tetragonal TiSnS4 (space group I-4m2, No. 119) by DFT-PBEsol => unit cell volume (12 atoms) 283.4 Å³, volume per atom 23.62 Å³
Ge(SH)2S (space group Imm2) by r²SCAN+rVV10 => unit cell volume 219.5 Å³, number of formula units Z 2
tetragonal KSr2Cr2F11 (space group I4/mmm, No. 139) by r²SCAN+U => volume of the conventional unit cell 482.2 Å³, number of formula units Z 2, volume per atom 15.07 Å³
Pa2Ru4ZnSn (space group P4/mmm) by DFT-r2SCAN => unit cell volume 141.8 Å³, number of formula units Z 1
Fe2CoNi (space group R3m) by DFT-PBEsol => conventional cell volume (hexagonal axes, Z = 3) 129.8 Å³, volume per atom 10.81 Å³
rhombohedral Na4HgBi2 (space group R-3m, No. 166) by DFT-PBE => unit cell volume (hexagonal axes) 775.1 Å³, number of atoms in the cell 21, volume per atom 36.91 Å³
rhombohedral La2IrTe (space group R-3m, No. 166) by BEEF-vdW => unit cell volume (hexagonal axes, Z = 3) 372.3 Å³, volume per atom 31.02 Å³
rhombohedral Au5Sn (space group R32, No. 155) by r²SCAN+rVV10 => volume of the conventional unit cell (hexagonal axes, 18 atoms) 325.0 Å³